Simulation summary

Task: estimate the PET-OMat-S (machine-learned potential) result for tetragonal Co1 Ga1 Sn1 (I4mm).
Answer: cell volume V (6 atoms) 108.1 Å³

Task: estimate the r2SCAN meta-GGA result for hexagonal Al5 Ba4 Ga1 Sr1 (P-6m2).
Answer: cell volume V 344.9 Å³, number of formula units Z 1 and volume per atom 31.35 Å³

Q: What does PET-MAD-S 1.6 (machine-learned potential) give for HfTiSe4 (Pc)?
A: The cell volume V (12 atoms) is 259.9 Å³.

Task: estimate the PBE+U result for monoclinic Al1 Cu2 O4 Sc1 (C2/m).
Answer: cell volume V (Z = 2) 188.2 Å³ and volume per atom 11.76 Å³